* In2AlGaTe4 (P3m1): PET-OMat-S+D3(BJ) (machine-learned potential) unit cell volume (8 atoms) 259.5 Å³